orthorhombic intermetallic NbPd₆Cu (space group No. 38) | PBEsol | volume of the conventional unit cell 693.1 Å³ | number of formula units Z 6
hexagonal yttrium silver germanide (YAgGe) (space group No. 194) | r²SCAN+SOC | volume of the conventional unit cell (Z = 2) 127.7 Å³ | volume per atom 21.28 Å³